Formula	Symmetry	System	Theory	E_vac − E_CBM [eV]
K2SeBr6	P4/mnc	(201) surface, ending in half a plane of Br over half a plane of Br, half a plane of K2Br2, half a plane of Br, Se, half a plane of Br and K2Br2, from the bulk band edges	HSE	4.51
SnCa2S4(010) surface	Pnma	terminated by half a layer of Ca over S, from the bulk band edges	HSE	2.88